First-principles data

When C₈H₁₂N₂NiO₄S [Pmc2₁, no. 26] is calculated with HSE, the calculated band gap Eg is 5.0 eV. When a disordered solid solution of GdTi₀.₂₅Ga₀.₇₅O₃ [Pnma, no. 62] is calculated with HSE, the calculated band gap Eg is 2.6 eV. We ran HSE on CaSc₂SiN₄ [Cmcm, no. 63] and found that its calculated band gap Eg is 2.2 eV. We ran r2SCAN+rVV10 on Ta₅Cr [C2/m, no. 12] (-1% uniaxial strain along [001]) and found that its calculated band gap Eg is 0.0 eV. When C22H24Cd2N10O12S2 [P-1] is calculated with HSE, the calculated band gap Eg is 4.5 eV. When LiLa₂NbO₆ [R3, no. 146] is calculated with PBE0, the calculated band gap Eg is 6.1 eV. We ran HSE on In₂PoS₄ [I4/m, no. 87] and found that its calculated band gap Eg is 2.2 eV. When Po₃P₂ [R3̄m, no. 166] is calculated with r2SCAN+D3(BJ), the calculated band gap Eg is 0.0 eV. We ran PBEsol+DMFT on PdPtNi₆ [P6̄m2, no. 187] (1 + 1 superlattice) and found that its calculated band gap Eg is 0.0 eV. We ran PBEsol+DMFT on WNb₂S₆ [P6̄m2, no. 187] and found that its calculated band gap Eg is 0.0 eV. We ran r²SCAN on LaZnGaAl₂ [Imm2, no. 44] and found that its calculated band gap Eg is 0.0 eV. We ran HSE12 on SrSnS2 [Pmn21] and found that its calculated band gap Eg is 1.0 eV. We ran HSE on CaCdPH [R3̄m, no. 166] and found that its calculated band gap Eg is 1.7 eV. When V₈Zn [I4/mmm, no. 139] (+1% uniaxial strain along [100], other dimensions held) is calculated with r²SCAN, the calculated band gap Eg is 0.0 eV. We ran HSE on C₁₂H₁₂N₄ [P2₁/c, no. 14] and found that its calculated band gap Eg is 3.8 eV. We ran GW (G₀W₀@r2SCAN) on MgHg₃S₄ [R3m, no. 160] (on the lattice of MgCd3S4) and found that its calculated band gap Eg is 0.8 eV. When TlInP₂Se₆ [P1̄, no. 2] (on the r2SCAN+rVV10 structure) is calculated with G₀W₀@r2SCAN, plus r2SCAN's shift by spin-orbit coupling, the calculated band gap Eg is 2.5 eV. We ran r2SCAN+D3(BJ)-ATM on LaHfNbO₆ [P3̄1c, no. 163] and found that its calculated band gap Eg is 4.3 eV. We ran HSE on Rb2KTl3Br6 [C2/m] and found that its calculated band gap Eg is 4.1 eV. We ran HSE on PdSbO₄ [P2₁/c, no. 14] and found that its calculated band gap Eg is 1.4 eV. We ran HSE on Cu₂InScO₄ [C2/m, no. 12] (on the lattice of Cu2InAlO4) and found that its calculated band gap Eg is 2.9 eV. When the (001) surface of Fe₆PtNi₂ [C2/m, no. 12] (10.5 Å film) is calculated with HSE, the calculated band gap Eg is 0.0 eV. When Li₅AgCu₄ [Cmmm, no. 65] (-2.25% uniaxial strain along [100]) is calculated with HSE12, the calculated band gap Eg is 0.0 eV. We ran HSE on PbCr₄S₈ [C2/m, no. 12] and found that its calculated band gap Eg is 0.0 eV. We ran HSE on TlBa₂RuO₆ [C2/m, no. 12] and found that its calculated band gap Eg is 1.7 eV. We ran HSE on SrHgIn₃ [I4mm, no. 107] (on the lattice of SrCuIn3) and found that its calculated band gap Eg is 0.0 eV. We ran HSE on monoclinic zinc diarsenide and found that its calculated band gap Eg is 0.9 eV. Experimentally, it has a band gap of 0.9 eV (298 K). We ran HSE on Fr2KYCl6 [Fm-3m] and found that its calculated band gap Eg is 6.4 eV. We ran mTASK on zinc blende gallium mononitride [F4̄3m, no. 216] (+1.6% uniaxial strain along [110], other dimensions held) and found that its calculated band gap Eg is 2.5 eV. In the lab, unstrained GaN (zincblende, F-43m) shows a band gap of 3.3 eV (0 K). We ran r2SCAN+rVV10 on K₄Pt₂C₄H [Cm, no. 8] and found that its calculated band gap Eg is 0.0 eV. When YZrSbO₆ [Pca2₁, no. 29] (no spin) is calculated with r²SCAN, the calculated band gap Eg is 0.7 eV. When IrSbSe [P2₁/c, no. 14] is calculated with HSE, the calculated band gap Eg is 0.9 eV.